Simulation summary

Crystal  Space group  Functional  Result
Al₃InSb₂As₂  Pmm2, No. 25  SCAN  unit cell volume 216.7 Å³; number of formula units Z 1
ZrLiSi  P6̄m2, No. 187  HISS  unit cell volume 47.48 Å³; number of formula units Z 1; volume per atom 15.83 Å³
HfTiGe₂O₈  C222, No. 21  MACE-MPA-0 (machine-learned potential)  unit cell volume 287.8 Å³; number of formula units Z 2
YAgSSe  P21  r²SCAN+D3(BJ)-ATM  volume of the conventional unit cell 183.2 Å³; number of formula units Z 2
NaMnBr₅  P1̄, No. 2  r²SCAN+U+rVV10  unit cell volume (14 atoms) 385.4 Å³; volume per atom 27.53 Å³
Mg₃Y₆CuNi₂  Cmmm, No. 65  HSE  cell volume V 577.6 Å³; number of formula units Z 2
Th3RhAl5  P-62m  r²SCAN  volume of the conventional unit cell (Z = 1) 199.0 Å³
Li₃AgF₄  Pm3̄m, No. 221  GGA-PBEsol  unit cell volume (Z = 1) 90.47 Å³
ordered Sn₀.₇₅Ge₀.₂₅O₂  R3̄, No. 148  HISS  unit cell volume (hexagonal axes) 364.0 Å³; number of atoms in the cell 36
NiPd₃Pt₄Sn₄  Cm, No. 8  r²SCAN  volume of the unit cell 412.5 Å³; number of formula units Z 2
NaSrBiO₃  P2₁/m, No. 11  r²SCAN  unit-cell volume (Z = 2) 195.1 Å³
Ba₂Ni₂Si  R3̄m, No. 166  r²SCAN+rVV10  volume of the unit cell (hexagonal axes) 393.8 Å³; number of atoms in the cell 15
CsAu₂Bi₂  I4/mmm, No. 139  r²SCAN+rVV10  unit-cell volume (10 atoms) 306.0 Å³
BaPbCrNbO₆  F4̄3m, No. 216  PET-OMat-S (machine-learned potential)  cell volume V 534.1 Å³; number of formula units Z 4
Hf₂Ir  I4/mmm, No. 139  PET-OMAD-S (machine-learned potential)  cell volume 109.5 Å³; number of atoms in the cell 6
Ti₂TaNbC₄  P4mm, No. 99  OFR2  volume of the conventional unit cell 85.26 Å³; number of formula units Z 1
Ti₂AlC  R3m, No. 160  MACE-MPA-0 (machine-learned potential)  unit cell volume (hexagonal axes) 166.5 Å³; number of atoms in the cell 12; volume per atom 13.88 Å³
Zn₃AlSb₃  C2/m, No. 12  r²SCAN+rVV10  conventional cell volume 2887 Å³; number of atoms in the cell 112
Au₇Ag₃  C2/m, No. 12  N12  volume of the conventional unit cell 344.9 Å³; number of formula units Z 2
Mg3ZnTe4  I-42m  r²SCAN+rVV10  unit cell volume (16 atoms) 512.6 Å³
In₃AuSn  Cm, No. 8  GGA-PBEsol  volume of the conventional unit cell (Z = 2) 240.1 Å³; volume per atom 24.01 Å³
TiCoIrAl  P4222  r²SCAN  unit cell volume 216.2 Å³; number of formula units Z 4
Au₂Al  Cmc2₁, No. 36  r²SCAN-L  volume of the conventional unit cell 210.3 Å³; number of atoms in the cell 12
CoCuSn2  P-3m1  HSE  cell volume (4 atoms) 70.24 Å³
TlI  Fm3̄m, No. 225  PET-OMat-S (machine-learned potential)  unit cell volume 361.0 Å³; number of atoms in the cell 8; volume per atom 45.12 Å³
K2CO3  P21/c  GGA-PBEsol  volume of the conventional unit cell (24 atoms) 376.7 Å³
Mg₃Cd₂O₅  Immm, No. 71  MACE-MPA-0+D3(BJ) (machine-learned potential)  volume of the conventional unit cell 219.3 Å³; number of formula units Z 2
SrTi₃O₇  P2₁/m, No. 11  r²SCAN  cell volume (Z = 2) 301.6 Å³
LiCuS  F4̄3m, No. 216  r²SCAN  conventional cell volume 168.8 Å³; number of formula units Z 4
Zr₃Pt₂CuIn₂Sb  I4̄m2, No. 119  r²SCAN  unit-cell volume (Z = 2) 380.5 Å³
Ti₃Se₅  P1̄, No. 2  r²SCAN  conventional cell volume (16 atoms) 339.7 Å³; volume per atom 21.23 Å³
Ga₄AlAs₄Sb  Cm, No. 8  GFN1-xTB (tight binding)  conventional cell volume 488.9 Å³; number of formula units Z 2; volume per atom 24.44 Å³